Computed values

formula & space group & theory & result \\
\hline
Mg6Se4TeS & Cm & SCAN+rVV10 & cell volume V (24 atoms) 632.9 Å³ \\
TiMo$_{3}$S$_{2}$Se$_{4}$Te$_{2}$ & P3m1 & rev-vdW-DF2 & volume of the unit cell (Z = 1) 252.0 Å³; volume per atom 21.00 Å³ \\
SnSi2CGe2 & I-4m2 & PET-OMAD-S (machine-learned potential) & volume of the unit cell (12 atoms) 225.7 Å³ \\
Nb$_{3}$Cr & Fm-3m & PET-OMat-S (machine-learned potential) & volume of the conventional unit cell (16 atoms) 266.4 Å³ \\
IrAg5 & Cmmm & vdW-DF-cx & unit cell volume 197.1 Å³; number of atoms in the cell 12 \\
MoCu & R-3m & DFT (PBEsol) & volume of the unit cell (hexagonal axes) 81.77 Å³; number of atoms in the cell 6 \\
Li$_{4}$Hg$_{2}$O$_{3}$ & P4/mmm & DFT (r2SCAN) & volume of the unit cell (Z = 1) 121.9 Å³ \\
CdPSeO$_{2}$ & C2/m & rVV10 & unit cell volume 377.7 Å³; number of atoms in the cell 20 \\
Co(PF$_{6}$)$_{2}$ & P-1 & r²SCAN+U+rVV10 & unit cell volume (15 atoms) 164.1 Å³ \\
Zn$_{4}$Fe$_{4}$Rh$_{3}$TiO$_{16}$ & C2/c & hybrid DFT (HSE06) & cell volume (112 atoms) 1212 Å³ \\
ordered In$_{0.5}$Al$_{0.5}$P$_{0.5}$Sb$_{0.5}$ & R3m & DFT (PBE) & unit cell volume (hexagonal axes) 338.6 Å³; number of atoms in the cell 12; volume per atom 28.21 Å³ \\
Ru2Al3 & P-3m1 & r²SCAN-L & unit cell volume 77.05 Å³; number of atoms in the cell 5 \\
3R-silver indium oxide & - & DFT (r2SCAN) & cell volume V (hexagonal axes, Z = 3) 177.0 Å³; volume per atom 14.75 Å³ \\
tin nitride (Sn$_{3}$N$_{4}$) & I-43d & DFT (PBE) & volume of the conventional unit cell (28 atoms) 425.2 Å³; volume per atom 15.19 Å³ \\
Sc$_{3}$Zr$_{2}$Co$_{4}$Pd$_{6}$Al$_{5}$ & I-4m2 & DFT (r2SCAN) & cell volume (40 atoms) 615.6 Å³; volume per atom 15.39 Å³ \\
CuCd$_{2}$GaSe$_{4}$ & I-4 & OFR2 & unit-cell volume 393.9 Å³; number of formula units Z 2 \\
Ti$_{2}$Cu$_{4}$Ni$_{2}$B & I4/mmm & DFT (PBEsol) & unit cell volume 211.1 Å³; number of atoms in the cell 18; volume per atom 11.73 Å³ \\
ScZrAl$_{2}$ & Pmma & DFT (r2SCAN) & volume of the unit cell (8 atoms) 154.7 Å³ \\
HFeSe$_{2}$ & Pnnm & MACE-MPA-0 (machine-learned potential) & cell volume V (Z = 2) 115.1 Å³ \\
PtGaSi & P4/nmm & DFT (r2SCAN) & volume of the unit cell (Z = 2) 99.80 Å³ \\
LaTc$_{3}$O$_{12}$ & R3c & DFT (r2SCAN) & unit-cell volume (hexagonal axes, 96 atoms) 1886 Å³ \\
marcasite-type iron diselenide & - & PET-OMat-S (machine-learned potential) & unit cell volume (Z = 2) 99.56 Å³ \\
Ba$_{2}$Mg$_{14}$Zn$_{3}$ & R-3m & DFT (r2SCAN) & cell volume V (hexagonal axes) 1383 Å³; number of formula units Z 3 \\
Na$_{2}$ZnSi$_{2}$O$_{6}$ & Fdd2 & DFT (r2SCAN) & conventional cell volume (Z = 8) 1124 Å³ \\
PoOS & P4/nmm & DFT (r2SCAN) & unit-cell volume 100.1 Å³; number of atoms in the cell 6 \\
orthorhombic palladium disulfide & Pbca & r²SCAN+rVV10 & unit cell volume 228.7 Å³; number of atoms in the cell 12 \\
CaF2-type cobalt disilicide & - & DFT (r2SCAN) & conventional cell volume 151.5 Å³; number of formula units Z 4 \\
K$_{3}$B$_{2}$TaNb$_{2}$O$_{12}$ & Amm2 & DFT (r2SCAN) & unit cell volume (Z = 2) 526.2 Å³; volume per atom 13.16 Å³ \\
SrZnSi & I4$_{1}$md & DFT (r2SCAN) & volume of the conventional unit cell 283.3 Å³; number of atoms in the cell 12; volume per atom 23.61 Å³ \\
ordered Sn$_{0.25}$Si$_{0.375}$Ge$_{0.375}$ & Cm & DFT (PBEsol) & cell volume (16 atoms) 388.5 Å³; volume per atom 24.28 Å³ \\
SrMgSe$_{2}$ & P4/mmm & r²SCAN+D3(BJ) & cell volume 103.6 Å³; number of formula units Z 1 \\
CrRh$_{4}$Zn$_{3}$ & Pmmm & DFT (r2SCAN) & unit cell volume 107.0 Å³; number of formula units Z 1 \\